Computed values

1. Pt6PdCa2SrB2 (R-3m, no. 166): r²SCAN (remark: metallic, and in good metals electrons carry most of the heat) ratio of bulk to shear moduli (K/G) 2.26, P-wave velocity V_P 4.33 km/s, transverse sound velocity 2.28 km/s, mean sound velocity v_m 2.55 km/s, Debye temperature T_D 297 K, lower limit of lattice thermal conductivity 0.75 W/m·K
2. TiMo3As4 (Pm): r²SCAN (remark: metallic, and in good metals electrons carry most of the heat) ratio of bulk to shear moduli (K/G) 1.84, P-wave velocity V_P 5.85 km/s, transverse sound velocity 3.29 km/s, mean sound velocity v_m 3.66 km/s, Debye temperature T_D 428 K, lower limit of lattice thermal conductivity 1.1 W/m·K
3. VH2 (I4/mmm): r²SCAN (remark: metallic, and in good metals electrons carry most of the heat) ratio of bulk to shear moduli (K/G) 1.92, P-wave velocity V_P 6.87 km/s, transverse sound velocity 3.81 km/s, mean sound velocity v_m 4.25 km/s, Debye temperature T_D 674 K, lower limit of lattice thermal conductivity 2.3 W/m·K
4. ZnTiSc2 (P4/mmm, no. 123): r²SCAN (remark: metallic, and in good metals electrons carry most of the heat) ratio of bulk to shear moduli (K/G) 1.63, P-wave velocity V_P 5.67 km/s, transverse sound velocity 3.29 km/s, mean sound velocity v_m 3.65 km/s, Debye temperature T_D 401 K, lower limit of lattice thermal conductivity 0.93 W/m·K
5. C8H24Cl2N4 (P21/c): r²SCAN+rVV10 ratio of bulk to shear moduli (K/G) 2.16, P-wave velocity V_P 3.97 km/s, transverse sound velocity 2.12 km/s, mean sound velocity v_m 2.37 km/s, Debye temperature T_D 346 K, lower limit of lattice thermal conductivity 1.1 W/m·K
6. Ag4LaSi2 (Cmmm, no. 65): r²SCAN (remark: metallic, and in good metals electrons carry most of the heat) ratio of bulk to shear moduli (K/G) 2.32, P-wave velocity V_P 4.43 km/s, transverse sound velocity 2.32 km/s, mean sound velocity v_m 2.59 km/s, Debye temperature T_D 288 K, lower limit of lattice thermal conductivity 0.71 W/m·K
7. Pd4Mg4Y3 (Immm, no. 71): r²SCAN (remark: metallic, and in good metals electrons carry most of the heat) ratio of bulk to shear moduli (K/G) 3.86, P-wave velocity V_P 4.23 km/s, transverse sound velocity 1.85 km/s, mean sound velocity v_m 2.09 km/s, Debye temperature T_D 226 K, lower limit of lattice thermal conductivity 0.58 W/m·K
8. CuNiMo (P-6m2, no. 187): r²SCAN (remark: metallic, and in good metals electrons carry most of the heat) ratio of bulk to shear moduli (K/G) 2.27, P-wave velocity V_P 6.17 km/s, transverse sound velocity 3.25 km/s, mean sound velocity v_m 3.64 km/s, Debye temperature T_D 469 K, lower limit of lattice thermal conductivity 1.3 W/m·K
9. AlAu4Ba2Si3 (P-4m2, no. 115): r²SCAN (remark: metallic, and in good metals electrons carry most of the heat) ratio of bulk to shear moduli (K/G) 1.95, P-wave velocity V_P 3.88 km/s, transverse sound velocity 2.14 km/s, mean sound velocity v_m 2.39 km/s, Debye temperature T_D 256 K, lower limit of lattice thermal conductivity 0.59 W/m·K
10. CoYP (P6_3/mmc, no. 194): r²SCAN (remark: metallic, and in good metals electrons carry most of the heat) ratio of bulk to shear moduli (K/G) 2.02, P-wave velocity V_P 6.09 km/s, transverse sound velocity 3.32 km/s, mean sound velocity v_m 3.71 km/s, Debye temperature T_D 430 K, lower limit of lattice thermal conductivity 1.1 W/m·K
11. KDyS2 (R-3m): r²SCAN+rVV10 ratio of bulk to shear moduli (K/G) 1.53, P-wave velocity V_P 4.65 km/s, transverse sound velocity 2.75 km/s, mean sound velocity v_m 3.05 km/s, Debye temperature T_D 309 K, lower limit of lattice thermal conductivity 0.65 W/m·K
12. Zn2RuSc3 (P4/mmm, no. 123): r²SCAN (remark: metallic, and in good metals electrons carry most of the heat) ratio of bulk to shear moduli (K/G) 1.85, P-wave velocity V_P 5.44 km/s, transverse sound velocity 3.05 km/s, mean sound velocity v_m 3.39 km/s, Debye temperature T_D 387 K, lower limit of lattice thermal conductivity 0.94 W/m·K
13. K2Sn(OH)6 (potassium hexahydroxostannate(IV)) (R-3, no. 148): r²SCAN ratio of bulk to shear moduli (K/G) 2.29, P-wave velocity V_P 4.39 km/s, transverse sound velocity 2.31 km/s, mean sound velocity v_m 2.58 km/s, Debye temperature T_D 352 K, lower limit of lattice thermal conductivity 1.1 W/m·K
14. HfCoF6 (R-3, no. 148): r²SCAN+U ratio of bulk to shear moduli (K/G) 0.54, P-wave velocity V_P 2.91 km/s, transverse sound velocity 2.12 km/s, mean sound velocity v_m 2.29 km/s, Debye temperature T_D 278 K, lower limit of lattice thermal conductivity 0.66 W/m·K
15. ordered VGa0.25Al0.75 (C2/m, no. 12): r²SCAN (remark: metallic, and in good metals electrons carry most of the heat) ratio of bulk to shear moduli (K/G) 1.45, P-wave velocity V_P 6.51 km/s, transverse sound velocity 3.90 km/s, mean sound velocity v_m 4.32 km/s, Debye temperature T_D 528 K, lower limit of lattice thermal conductivity 1.3 W/m·K
16. Sc2CBi (R-3m, no. 166): r²SCAN (remark: metallic, and in good metals electrons carry most of the heat) ratio of bulk to shear moduli (K/G) 1.91, P-wave velocity V_P 4.89 km/s, transverse sound velocity 2.71 km/s, mean sound velocity v_m 3.02 km/s, Debye temperature T_D 338 K, lower limit of lattice thermal conductivity 0.81 W/m·K
17. Sr3Ni4In4 (I-43m): r²SCAN (remark: metallic, and in good metals electrons carry most of the heat) ratio of bulk to shear moduli (K/G) 2.21, P-wave velocity V_P 4.05 km/s, transverse sound velocity 2.15 km/s, mean sound velocity v_m 2.40 km/s, Debye temperature T_D 253 K, lower limit of lattice thermal conductivity 0.58 W/m·K
18. ZnNi2Y2 (C2/c, no. 15): r²SCAN (remark: metallic, and in good metals electrons carry most of the heat) ratio of bulk to shear moduli (K/G) 3.03, P-wave velocity V_P 4.46 km/s, transverse sound velocity 2.13 km/s, mean sound velocity v_m 2.40 km/s, Debye temperature T_D 271 K, lower limit of lattice thermal conductivity 0.70 W/m·K
19. Rh2PdS4 (Fd-3m, no. 227): r²SCAN (remark: metallic, and in good metals electrons carry most of the heat) ratio of bulk to shear moduli (K/G) 7.46, P-wave velocity V_P 4.99 km/s, transverse sound velocity 1.68 km/s, mean sound velocity v_m 1.91 km/s, Debye temperature T_D 220 K, lower limit of lattice thermal conductivity 0.69 W/m·K
20. Au3Pd4Ti (I4/mmm, no. 139): r²SCAN (remark: metallic, and in good metals electrons carry most of the heat) ratio of bulk to shear moduli (K/G) 3.61, P-wave velocity V_P 4.11 km/s, transverse sound velocity 1.85 km/s, mean sound velocity v_m 2.08 km/s, Debye temperature T_D 247 K, lower limit of lattice thermal conductivity 0.69 W/m·K
21. Zn3RuY2 (R-3m, no. 166): r²SCAN (remark: metallic, and in good metals electrons carry most of the heat) ratio of bulk to shear moduli (K/G) 2.08, P-wave velocity V_P 4.79 km/s, transverse sound velocity 2.59 km/s, mean sound velocity v_m 2.89 km/s, Debye temperature T_D 328 K, lower limit of lattice thermal conductivity 0.80 W/m·K
22. U4Re7Si6 (Im-3m): r²SCAN (remark: metallic, and in good metals electrons carry most of the heat) ratio of bulk to shear moduli (K/G) 1.78, P-wave velocity V_P 5.08 km/s, transverse sound velocity 2.88 km/s, mean sound velocity v_m 3.20 km/s, Debye temperature T_D 376 K, lower limit of lattice thermal conductivity 0.94 W/m·K
23. Sc3MnAg3Se8 (R-3m, no. 166): r²SCAN ratio of bulk to shear moduli (K/G) 3.77, P-wave velocity V_P 3.79 km/s, transverse sound velocity 1.68 km/s, mean sound velocity v_m 1.89 km/s, Debye temperature T_D 199 K, lower limit of lattice thermal conductivity 0.49 W/m·K
24. SrLaPd2Ge4 (Amm2): r²SCAN (remark: metallic, and in good metals electrons carry most of the heat) ratio of bulk to shear moduli (K/G) 2.37, P-wave velocity V_P 4.32 km/s, transverse sound velocity 2.24 km/s, mean sound velocity v_m 2.51 km/s, Debye temperature T_D 269 K, lower limit of lattice thermal conductivity 0.63 W/m·K
25. Zn16CoY2 (R3m, no. 160): r²SCAN (remark: metallic, and in good metals electrons carry most of the heat) ratio of bulk to shear moduli (K/G) 1.72, P-wave velocity V_P 4.83 km/s, transverse sound velocity 2.76 km/s, mean sound velocity v_m 3.07 km/s, Debye temperature T_D 368 K, lower limit of lattice thermal conductivity 0.93 W/m·K
26. GaZn2Sr4 (R-3m, no. 166): r²SCAN (remark: metallic, and in good metals electrons carry most of the heat) ratio of bulk to shear moduli (K/G) 1.52, P-wave velocity V_P 3.28 km/s, transverse sound velocity 1.94 km/s, mean sound velocity v_m 2.15 km/s, Debye temperature T_D 198 K, lower limit of lattice thermal conductivity 0.38 W/m·K
27. Pr2NiGa12 (P4/nbm): r²SCAN (remark: metallic, and in good metals electrons carry most of the heat) ratio of bulk to shear moduli (K/G) 1.50, P-wave velocity V_P 4.62 km/s, transverse sound velocity 2.74 km/s, mean sound velocity v_m 3.04 km/s, Debye temperature T_D 341 K, lower limit of lattice thermal conductivity 0.80 W/m·K
28. C18H20MnN4O8 (P-1, no. 2): r²SCAN+rVV10 ratio of bulk to shear moduli (K/G) 2.85, P-wave velocity V_P 4.31 km/s, transverse sound velocity 2.11 km/s, mean sound velocity v_m 2.37 km/s, Debye temperature T_D 338 K, lower limit of lattice thermal conductivity 1.1 W/m·K
29. Be17Zr2 (R-3m, no. 166): r²SCAN (remark: metallic, and in good metals electrons carry most of the heat) ratio of bulk to shear moduli (K/G) 0.86, P-wave velocity V_P 10.3 km/s, transverse sound velocity 6.97 km/s, mean sound velocity v_m 7.61 km/s, Debye temperature T_D 1074 K, lower limit of lattice thermal conductivity 3.0 W/m·K
30. IrAsP (P2_1/c, no. 14): r²SCAN ratio of bulk to shear moduli (K/G) 1.48, P-wave velocity V_P 5.96 km/s, transverse sound velocity 3.56 km/s, mean sound velocity v_m 3.94 km/s, Debye temperature T_D 461 K, lower limit of lattice thermal conductivity 1.1 W/m·K
31. CuLaPO (P4/nmm, no. 129): r²SCAN (remark: metallic, and in good metals electrons carry most of the heat) ratio of bulk to shear moduli (K/G) 1.87, P-wave velocity V_P 5.09 km/s, transverse sound velocity 2.84 km/s, mean sound velocity v_m 3.17 km/s, Debye temperature T_D 366 K, lower limit of lattice thermal conductivity 0.90 W/m·K
32. Ni2RhP (Cmcm): r²SCAN (remark: metallic, and in good metals electrons carry most of the heat) ratio of bulk to shear moduli (K/G) 3.11, P-wave velocity V_P 6.09 km/s, transverse sound velocity 2.89 km/s, mean sound velocity v_m 3.25 km/s, Debye temperature T_D 429 K, lower limit of lattice thermal conductivity 1.3 W/m·K